| crystal | space group | functional | ratio of bulk modulus to shear modulus | vl [km/s] | shear-wave speed cs [km/s] | average elastic wave velocity vm [km/s] | characteristic Debye temperature Θ [K] | minimum lattice thermal conductivity κ_min [W/(m K)] |
|---|---|---|---|---|---|---|---|---|
| Y4CoSe3 | P2/c | r2SCAN | 1.61 | 4.74 | 2.76 | 3.06 | 315 | 0.68 |